Simulation summary

We ran PET-OMAD-S (machine-learned potential) on cubic Sn2Co [Fm-3m] and found that its mean coefficient of linear thermal expansion at T = 300 K is 15.53 ppm/K, its mean Gruneisen parameter ⟨γ⟩ (300 K) is 2.263, its isobaric heat capacity Cp at T = 300 K is 73.92 J/(mol K) and its entropy S at T = 298.15 K is 108.63 J/(mol K).
We ran r2SCAN+rVV10 on amorphous 63.4SiO2-36.6SrO (mol%) (remark: a learned potential made the glass) and found that its lattice vibrational entropy at 300 K is 2.20 k_B per atom and its E_ZPE is 87.8 meV/atom.
When SrHfTe3 [C2/m] is calculated with r2SCAN+rVV10, the isochoric molar heat capacity at 50 K is 65.5 J/(mol K), the isochoric molar heat capacity at 100 K is 103.0 J/(mol K), the isochoric molar heat capacity at 200 K is 118.5 J/(mol K), the isochoric molar heat capacity at 298 K is 122.0 J/(mol K), the isochoric molar heat capacity at 600 K is 124.0 J/(mol K) and the isochoric molar heat capacity at 1000 K is 124.5 J/(mol K).
When amorphous Ta80P20 is calculated with r2SCAN (remark: a learned potential made the glass), the D(EF) is 0.60 per eV per atom and the unrenormalized Sommerfeld coefficient γ is 1.7 ×10⁻⁴ k_B/K per atom.
We ran PBEsol+DMFT on tetragonal Ni2Ba3O6 [I4/mmm] ((100) biaxial strain, ε = -2.4%) and found that its Sommerfeld coefficient is 52.29 mJ/(mol K²).
We ran r2SCAN on tetragonal PtZr2Mg [P4mm] and found that its E above hull is 89 meV/atom, its E_coh is 5.25 eV/atom, its total DOS at the Fermi energy is 0.47 per eV per atom, its γ_band is 4.48 mJ/(mol K²), its theoretical density is 8.27 g/cm^3 and its ΔHf (incl. SOC) is -0.543 eV/atom.
We ran r2SCAN on hexagonal Ga2Fe6B [P-62m] and found that its E above hull is 21 meV/atom, its E_coh is 4.57 eV/atom, its total DOS at the Fermi energy is 0.64 per eV per atom, its γ_band is 13.50 mJ/(mol K²) and its theoretical density is 7.73 g/cm^3.
When orthorhombic Rh3Co [Imm2] is calculated with r2SCAN, the E above hull is 28 meV/atom, the E_coh is 5.25 eV/atom, the total DOS at the Fermi energy is 1.03 per eV per atom, the γ_band is 9.68 mJ/(mol K²) and the theoretical density is 11.53 g/cm^3.
We ran PBEsol+DMFT on V2Ru3Zn [P4/mmm] (-2.4% uniaxial strain along [001]) and found that its Sommerfeld coefficient is 11.832 mJ/(mol K²).
We ran r2SCAN on monoclinic GaIrLa2 [P21/m] and found that its E above hull is 38 meV/atom, its E_coh is 5.20 eV/atom, its total DOS at the Fermi energy is 0.80 per eV per atom, its γ_band is 7.56 mJ/(mol K²), its theoretical density is 8.52 g/cm^3 and its ΔHf (incl. SOC) is -0.730 eV/atom.
We ran PBEsol on Ba3SiO [Imma] and found that its lowest optical phonon frequency at Γ (imaginary shown as negative) is 12.81 cm-1, its mean coefficient of linear thermal expansion at T = 300 K is 11.92 ppm/K, its mean Gruneisen parameter ⟨γ⟩ (300 K) is 1.125, its isobaric heat capacity Cp at T = 300 K is 121.15 J/(mol K) and its entropy S at T = 298.15 K is 217.35 J/(mol K).
When orthorhombic Mn3Sc2Si5 [Ibam] is calculated with r2SCAN, the E above hull is 38 meV/atom, the E_coh is 4.62 eV/atom, the total DOS at the Fermi energy is 0.23 per eV per atom, the γ_band is 5.5 mJ/(mol K²) and the theoretical density is 4.60 g/cm^3.
When the (001) surface of NiFe2Se4 [C2/m] (5.2 Å film) is calculated with PBEsol+DMFT, the Sommerfeld coefficient is 23.044 mJ/(mol K²).
When hexagonal ordered Mo2Ga0.5Al0.5C [P-6m2] is calculated with r2SCAN, the E above hull is 58 meV/atom, the E_coh is 5.67 eV/atom, the total DOS at the Fermi energy is 0.54 per eV per atom, the γ_band is 5.08 mJ/(mol K²) and the theoretical density is 7.92 g/cm^3.
When TaC (Fm-3m) is measured, the standard entropy is 10.11 cal/(mol K) (298 K). We ran r2SCAN, harmonic on hexagonal TaC [P63/mmc] and found that its top-to-bottom frequency ratio of the lowest-lying gap in the r2SCAN phonon spectrum (set to 1 in the absence of a gap) is 2.51, its r2SCAN ZPE is 72.3 meV/atom and its vibrational entropy S_vib at 298 K (r2SCAN) is 40.2 J/(mol K).
When tetragonal PdIr2Y5 [I4/mcm] is calculated with r2SCAN, the E above hull is 34 meV/atom, the E_coh is 5.64 eV/atom, the total DOS at the Fermi energy is 0.88 per eV per atom, the γ_band is 16.56 mJ/(mol K²), the theoretical density is 8.01 g/cm^3 and the ΔHf (incl. SOC) is -0.760 eV/atom.
When MgNi6Sn6 [P6/mmm] is calculated with r2SCAN, the E above hull is 91 meV/atom, the E_coh is 3.92 eV/atom, the total DOS at the Fermi energy is 0.50 per eV per atom, the γ_band is 15.2 mJ/(mol K²), the theoretical density is 8.58 g/cm^3 and the ΔHf (incl. SOC) is -0.132 eV/atom.
We ran r2SCAN on tetragonal Al2PBi [I-42d] and found that its lowest optical phonon frequency at Γ (imaginary shown as negative) is 65.84 cm-1, its mean coefficient of linear thermal expansion at T = 300 K is 4.226 ppm/K, its mean Gruneisen parameter ⟨γ⟩ (300 K) is 0.574, its isobaric heat capacity Cp at T = 300 K is 88.04 J/(mol K) and its entropy S at T = 298.15 K is 116.28 J/(mol K).
We ran r2SCAN on orthorhombic InAu6Pd5 [Cmmm] and found that its E above hull is 40 meV/atom, its E_coh is 3.82 eV/atom, its total DOS at the Fermi energy is 0.39 per eV per atom, its γ_band is 10.9 mJ/(mol K²), its theoretical density is 15.28 g/cm^3 and its ΔHf (incl. SOC) is -0.206 eV/atom.
When tetragonal NiMg2CaBa [P4/mmm] is calculated with r2SCAN, the E above hull is 89 meV/atom, the E_coh is 2.46 eV/atom, the total DOS at the Fermi energy is 0.59 per eV per atom, the γ_band is 6.90 mJ/(mol K²) and the theoretical density is 3.27 g/cm^3.
We ran PBEsol+DMFT on rhombohedral PtV3Hf2 [R-3m] and found that its Sommerfeld coefficient is 14.082 mJ/(mol K²).
We ran r2SCAN on tetragonal PdTaTiHf [P4mm] and found that its E above hull is 53 meV/atom, its E_coh is 6.09 eV/atom, its total DOS at the Fermi energy is 0.87 per eV per atom, its γ_band is 8.16 mJ/(mol K²), its theoretical density is 12.08 g/cm^3 and its ΔHf (incl. SOC) is -0.315 eV/atom.
We ran a learned potential, harmonic, at constant volume, without any electrons' part, on a structure that the potential relaxed and DFT didn't on hexagonal InSc2P [P63/mmc] (at: M) and found that its harmonic heat capacity at 298 K by a learned potential is 90.8 J/(mol K).
We ran r2SCAN on hexagonal Zn2Ir3Mg3B [P-62m] and found that its E above hull is 29 meV/atom, its E_coh is 4.41 eV/atom, its total DOS at the Fermi energy is 0.17 per eV per atom, its γ_band is 3.60 mJ/(mol K²), its theoretical density is 10.7 g/cm^3 and its ΔHf (incl. SOC) is -0.432 eV/atom.